Simulation summary

Task: estimate the r2SCAN+rVV10 with HSE06 band edges result for the H interstitial in tetragonal AgInSe2.
Answer: (0/+) donor level above the valence band 0.92 eV and (0/+) donor level below the conduction band 0.01 eV